First-principles data

When CsSm2AgS4 (Cmcm) is calculated with r²SCAN+rVV10, the average QTAIM charge of Cs is 0.79 e, the average QTAIM charge of Ag is 0.28 e, the average QTAIM charge of Sm is 1.95 e and the average QTAIM charge of S is -1.24 e. We ran r²SCAN on Tb2Au2In (P4/mbm) and found that its average QTAIM charge of Tb is 1.63 e, its average QTAIM charge of Au is -1.47 e and its average QTAIM charge of In is -0.33 e. When Ba2Sn3Sb (Fmmm) is calculated with r²SCAN, the average QTAIM charge of Ba is 1.29 e, the average QTAIM charge of Sn is -0.58 e and the average QTAIM charge of Sb is -0.83 e. When Ce2UOs3 (R-3m) is calculated with r²SCAN, the average QTAIM charge of Ce is 1.27 e, the average QTAIM charge of U is 0.70 e and the average QTAIM charge of Os is -1.08 e. When ScPd7Te2 (I4/mmm) is calculated with r²SCAN, the average QTAIM charge of Sc is 1.68 e, the average QTAIM charge of Pd is -0.31 e and the average QTAIM charge of Te is 0.23 e. When Sr2Pt2Sb (Immm) is calculated with r²SCAN+rVV10, the average QTAIM charge of Sr is 1.38 e, the average QTAIM charge of Pt is -1.15 e and the average QTAIM charge of Sb is -0.44 e. We ran r²SCAN on Nb5W (Cmmm) and found that its average QTAIM charge of Nb is 0.18 e and its average QTAIM charge of W is -0.91 e. We ran r²SCAN on Co2PtTe4 (Fd-3m) and found that its average QTAIM charge of Co is 0.11 e, its average QTAIM charge of Pt is -0.53 e and its average QTAIM charge of Te is 0.08 e. When TmFe4Si2 (Pnnm) is calculated with r²SCAN, the average QTAIM charge of Tm is 1.60 e, the average QTAIM charge of Fe is -0.07 e and the average QTAIM charge of Si is -0.67 e. When Rb3Pa2UAs6 (C2/m) is calculated with r²SCAN+rVV10, the average QTAIM charge of Rb is 0.75 e, the average QTAIM charge of Pa is 1.91 e, the average QTAIM charge of U is 1.75 e and the average QTAIM charge of As is -1.31 e. We ran r²SCAN on BaPt2Ge (Pmmn) and found that its average QTAIM charge of Ba is 1.34 e, its average QTAIM charge of Pt is -0.83 e and its average QTAIM charge of Ge is 0.33 e. When La2Pt4Ge3P (P-4m2) is calculated with r²SCAN, the average QTAIM charge of La is 1.66 e, the average QTAIM charge of Pt is -0.98 e, the average QTAIM charge of Ge is 0.28 e and the average QTAIM charge of P is -0.24 e.